First-principles data

DFT (PBEsol) predicts that BaSe4Tl2 (No. 66) has a volume of the unit cell (Z = 4) of 877.9 Å³. DFT (PBEsol) predicts that Ge2SiSn (No. 25) has a volume of the unit cell of 99.18 Å³ and a number of formula units Z of 1. DFT (PBE) gives CNNbZr (No. 160) a volume of the unit cell (hexagonal axes, 12 atoms) of 141.2 Å³. GFN1-xTB (tight binding) gives GaAl2P3 (C2221) a volume of the unit cell (Z = 4) of 522.0 Å³. AM05 gives RbKPtC2 (P3m1) a volume of the unit cell of 126.3 Å³ and a number of formula units Z of 1. Stillinger-Weber (force field) gives CdTe (No. 62) a volume of the unit cell (Z = 4) of 327.9 Å³. DFT (r2SCAN) gives AlO2Pd (No. 166) a volume of the unit cell (hexagonal axes, Z = 3) of 124.3 Å³. DFT (PBE) predicts that GaLaSi (No. 109) has a volume of the unit cell (Z = 4) of 270.6 Å³.